DFT results

monoclinic As$_2$Se$_3$(010) surface, terminated by Se over Se and As, from the bulk band edges
functional: HSE06
CBM depth below vacuum: 3.72 eV

MnAlSi(110) surface in I4mm, terminated by MnAlSi over MnAlSi, from the bulk band edges
functional: r2SCAN
CBM depth below vacuum: 3.51 eV

Ba$_2$LaNbO$_6$(11$\bar{1}$) surface in C2/m, terminated by O over LaNbO$_2$, from the bulk band edges
functional: r2SCAN
CBM depth below vacuum: 1.66 eV

Na$_4$FeO$_4$(1$\bar{1}$2) surface in P$\bar{1}$, terminated by O (out of Na$_4$O$_4$) over Na (out of Na$_2$FeO$_2$), NaFeO$_2$ (out of Na$_2$FeO$_2$), Na$_4$O$_3$ (out of Na$_4$O$_4$) and Na$_2$FeO$_2$, from the bulk band edges
functional: r²SCAN+U
CBM depth below vacuum: 3.39 eV